CaIn2Sb2 (P63/mmc) by r2SCAN+rVV10 -> daylight transmittance at a film thickness of 10 nm 24 %, negative of the ratio of the real to the imaginary part of the permittivity at 633 nm 0.00, R at 633 nm 45 %, reflectance difference between polarizations at 633 nm 5 points